Compound	Theory	Remark	p-type SBH [eV]
cubic PdCu₃(100)/tetragonal BiOF(001) Schottky contact	r²SCAN+rVV10 with HSE06 band edges	this method failed a lab check: a barrier's change between two metals on one substrate	3.22
TiTl on amorphous SiO2	r²SCAN with HSE06 band edges	a learned potential made the glass; doubtful	5.28